r²SCAN gives BaCuScS3 (space group Cmcm) (at 300 K) a median mean free path of heat carriers of 17 nm, a median speed of heat-carrying phonons of 2.6 km s⁻¹ and a median τph (heat carriers) of 8.7 ps.
r²SCAN gives SrTiO3 (space group P2_1/m) (at 600 K) a median mean free path of heat carriers of 7.8 nm, a median speed of heat-carrying phonons of 3.1 km s⁻¹ and a median τph (heat carriers) of 2.3 ps.
r²SCAN predicts that NiAs-type IrSn (space group P63/mmc) (at 600 K) has a median mean free path of heat carriers of 7.7 nm, a median speed of heat-carrying phonons of 2.1 km s⁻¹ and a median τph (heat carriers) of 3.7 ps.
r²SCAN predicts that SiS2 (space group Pna21) (at 600 K) has a median mean free path of heat carriers of 21 nm, a median speed of heat-carrying phonons of 2.8 km s⁻¹ and a median τph (heat carriers) of 6.6 ps.
r²SCAN predicts that Ca2MgTeO6 (space group P21/c) (at 600 K) has a median mean free path of heat carriers of 16 nm, a median speed of heat-carrying phonons of 3.8 km s⁻¹ and a median τph (heat carriers) of 3.8 ps.
r²SCAN predicts that BaGa4O7 (space group Pmn2_1) (at 300 K) has a median mean free path of heat carriers of 5.3 nm, a median speed of heat-carrying phonons of 1.9 km s⁻¹ and a median τph (heat carriers) of 3.3 ps.
r²SCAN+rVV10 gives MnGeSe3 (space group P2_1/m) (at 300 K) a median mean free path of heat carriers of 19 nm, a median speed of heat-carrying phonons of 2.0 km s⁻¹ and a median τph (heat carriers) of 7.8 ps.
r²SCAN gives HfTi2Ni3PdAs4 (space group Pm) (at 600 K) a median mean free path of heat carriers of 27 nm, a median speed of heat-carrying phonons of 2.6 km s⁻¹ and a median τph (heat carriers) of 8.3 ps.